Computed values

Mg3HfTi2N6 (C2/m) was studied in r²SCAN, where its volume of the conventional unit cell equals 246.4 Å³ and its number of formula units Z equals 2.
Hf2SiAs3 (No. 115) was studied in r²SCAN, where its volume of the unit cell (6 atoms) equals 108.5 Å³ and its volume per atom equals 18.09 Å³.
Nb4Co (No. 87) was studied in PBEsol, where its unit cell volume (10 atoms) equals 160.9 Å³ and its volume per atom equals 16.09 Å³.
LaSb (No. 123) was studied in r²SCAN, where its unit-cell volume (2 atoms) equals 61.00 Å³.
Within MACE-MPA-0 (machine-learned potential), sulvanite-type Cu3TaS4 (No. 215) is found to have a volume of the conventional unit cell (Z = 1) of 171.3 Å³ and a volume per atom of 21.42 Å³.
YZrIrO6 (No. 163) was studied in r²SCAN, where its cell volume V equals 234.9 Å³ and its number of formula units Z equals 2.
Sc4Co2Au (R-3m) was studied in r²SCAN, where its cell volume (hexagonal axes, 21 atoms) equals 383.9 Å³.
LiBeF3 (No. 69) was studied in r2SCAN+rVV10, where its unit-cell volume (40 atoms) equals 533.6 Å³.
rocksaline MgMoN2 was studied in SCAN, where its unit cell volume equals 76.72 Å³ and its number of formula units Z equals 2.
ordered AlP0.25As0.75 (No. 8) was studied in GFN1-xTB (tight binding), where its unit cell volume (16 atoms) equals 344.7 Å³.
VMnB8 (No. 12) was studied in r²SCAN, where its cell volume V equals 149.4 Å³, its number of formula units Z equals 2 and its volume per atom equals 7.470 Å³.
Within PBEsol, Rh2NiAl4 (R-3m) is found to have a volume of the conventional unit cell (hexagonal axes, Z = 3) of 295.8 Å³ and a volume per atom of 14.08 Å³.
GdBeB (No. 194) was studied in r²SCAN, where its cell volume V equals 87.48 Å³, its number of atoms in the cell equals 6 and its volume per atom equals 14.58 Å³.
ordered Sn1.5Ge0.5C (No. 156) was studied in r²SCAN, where its unit cell volume equals 246.2 Å³ and its number of atoms in the cell equals 12.
InBPAs (No. 115) was studied in PBE, where its unit cell volume equals 155.0 Å³ and its number of atoms in the cell equals 8.
Within PBEsol, ordered Ga0.5Al0.5P (No. 160) is found to have a volume of the conventional unit cell (hexagonal axes, 24 atoms) of 486.8 Å³.
Within r²SCAN, Ca2Ga3Al (No. 8) is found to have a unit-cell volume of 255.4 Å³, a number of formula units Z of 2 and a volume per atom of 21.28 Å³.
SrMg2Sn2 (No. 139) was studied in r²SCAN, where its unit cell volume equals 280.9 Å³ and its number of atoms in the cell equals 10.
Pt4AgZn5 (No. 123) was studied in PET-OMAD-S (machine-learned potential), where its unit cell volume (10 atoms) equals 141.9 Å³.
TaSnSSe3 (No. 6) was studied in rVV10, where its unit-cell volume equals 152.8 Å³ and its number of formula units Z equals 1.
Within r²SCAN, NaYMgWO6 (P21) is found to have a unit cell volume of 228.2 Å³ and a number of atoms in the cell of 20.
1T-SnS2 was studied in PBE+D3(BJ), where its unit cell volume (3 atoms) equals 67.64 Å³.
NbW2Ge2Si4 (No. 42) was studied in vdW-DF3-opt1, where its unit cell volume (Z = 4) equals 520.1 Å³ and its volume per atom equals 14.45 Å³.
Within r²SCAN, Mg8NbPd40Sb7 (I4/mmm) is found to have a cell volume of 1884 Å³ and a number of atoms in the cell of 112.
Within r²SCAN, LiMg4Zn2AlTe8 (No. 119) is found to have a unit cell volume of 1010 Å³ and a number of formula units Z of 2.
Within RPBE, GaAlO3 (R32) is found to have a volume of the unit cell (hexagonal axes) of 289.6 Å³, a number of formula units Z of 6 and a volume per atom of 9.654 Å³.
V2WO8 (No. 5) was studied in r²SCAN, where its unit cell volume (Z = 2) equals 275.7 Å³ and its volume per atom equals 12.53 Å³.
Within PBE+D3(BJ), Ga2Sb2SeTe5 (Pm) is found to have a volume of the conventional unit cell of 276.2 Å³ and a number of atoms in the cell of 10.
BaBiO(BO3) (No. 11) was studied in r²SCAN, where its unit-cell volume (Z = 2) equals 238.8 Å³.
Within LDA, YNi2Al3 (No. 191) is found to have a unit cell volume (Z = 3) of 269.2 Å³.
Within r2SCAN+D3(BJ)-ATM, Sr2LaTaSe6 (R-3) is found to have a cell volume V (hexagonal axes) of 890.8 Å³, a number of atoms in the cell of 30 and a volume per atom of 29.69 Å³.
Within PBEsol, La3Cd (No. 221) is found to have a cell volume V (Z = 1) of 122.0 Å³.